r2SCAN+U run on Cs8Fe2O7 (P21/c, monoclinic) finished: average QTAIM atomic volume of Cs = 34.4 Å3, average QTAIM atomic volume of Fe = 9.9 Å3, average QTAIM atomic volume of O = 17.9 Å3
r2SCAN meta-GGA run on MnCoGa (P3m1, trigonal) finished: compression modulus = 132 GPa
r2SCAN meta-GGA run on CuInF5 (C2/c) finished: elastic modulus c46 = -7.7 GPa
r2SCAN meta-GGA run on Ti3Rh2Sn3 (P-62m, hexagonal) finished: resistivity–mean free path product along the worst axis = 27.3 ×10⁻¹⁶ Ω m², transport spin polarization Pt = -4 %
r2SCAN+rVV10 and r2SCAN run on AuAsSe (Pca21, orthorhombic) finished: elastic modulus c11 = 34.6 GPa, elastic modulus c12 = 23.6 GPa, elastic modulus c13 = 32.6 GPa, elastic modulus c22 = 163 GPa, elastic modulus c23 = 25.9 GPa, elastic modulus c33 = 131 GPa
r2SCAN meta-GGA run on Ca2AlVO6 (C2/m) finished: electron effective mass mn* (density of states) = 3.5 m_e, effective density of states in the conduction band at 300 K = 1.6e+20 per cm³, energy separation to the next conduction band = 0.04 eV, effective mass of holes = 1.6 m_e, mdh* = 4.1 m_e, effective density of states in the valence band at 300 K = 2.1e+20 per cm³
r2SCAN meta-GGA run on K4BaSi3O9 (Ama2, orthorhombic) finished: E_hull = 0.0 meV atom⁻¹, atomisation energy per atom = 5.40 eV atom⁻¹, density = 3.20 g/cc
r2SCAN+rVV10 run on C7H5O2I (P21, monoclinic) finished: E_hull = 301 meV atom⁻¹, atomisation energy per atom = 5.01 eV atom⁻¹, density = 2.38 g/cc, SOC-corrected formation energy = -0.156 eV atom⁻¹
r2SCAN meta-GGA run on Sr2Ir2Ge2B (C2/m) finished: absorption cross section per unit volume of a small sphere in water from 400 to 700 nm = 16 μm²/μm³, absorption cross section per unit volume of a small sphere in water from 700 to 1350 nm = 7.3 μm²/μm³
r2SCAN meta-GGA run on Sc2Fe2Ga (Immm, orthorhombic) finished: Sc-site Vzz = 2.32 ×10²¹ V/m², scandium electric field gradient (EFG) asymmetry parameter = 0.47, magnitude of the Sc quadrupole coupling constant = 12.3 MHz, highest ν_NQR(Sc) = 2.58 MHz, Fe-site Vzz = 7.07 ×10²¹ V/m², iron electric field gradient (EFG) asymmetry parameter = 0.60
r2SCAN + spin-orbit coupling run on Al2SnS4 (Cccm, orthorhombic), mobile holes (h⁺) finished: S (900 K, doping 1e+18 cm⁻³) = 644 uV/K, S (900 K, doping 1e+19 cm⁻³) = 448 uV/K, S (900 K, doping 1e+20 cm⁻³) = 261 uV/K, S (900 K, doping 1e+21 cm⁻³) = 97 uV/K
r2SCAN meta-GGA run on TiNb2Mo (P4/mmm) finished: spectral width of the hyperbolic regime = 0.00 eV, interband ε2 averaged over 800–2500 nm = 46